Calculated properties

* Co3Ir2(31-1) slab (space group C2/m): r2SCAN energy of hydrogen adsorption with the regularized-restored SCAN (r²SCAN) functional -0.571 eV
* gadolinium hafnate (Gd2Hf2O7) (space group Fd-3m): r2SCAN (remark: with most of the surface rearranged) weighted surface energy γ̄ (Wulff shape) 1.33 J/m^2, Wulff shape flatness 1, particle elongation (Gibbs–Wulff construction) 1, sphericity of the Wulff shape 0.93, E_form (5 nm NP) -3.656 eV atom⁻¹
* C3H9ClSi (space group P2_1/m), under an applied pressure of 4 GPa: HSE06+BSE binding energy of the lowest zero-momentum exciton 1.465 eV, refractive index at 589 nm including excitonic effects 1.818
* a-SiO2 with a Ta3Mg overlayer: r2SCAN with HSE06 band edges (remark: a learned potential made the glass; doubtful) φBp 5.665 eV